{"compound": "ZrSeTe", "space_group": "#11", "system": "Br_{Te}, 12.5% Br-doped", "method": "HSE06+D3(BJ)", "calculated HOMO-LUMO gap [eV]": 0.000}
{"compound": "rubidium lanthanum bismuth sulfide (Rb2LaBiS4)", "space_group": "#10", "system": "Ti_{La}, substitution level 1/4", "method": "HSE", "calculated HOMO-LUMO gap [eV]": 2.112, "net spin magnetic moment per cell [μB]": 1, "largest local spin magnetic moment μ_spin [μB]": 0.905}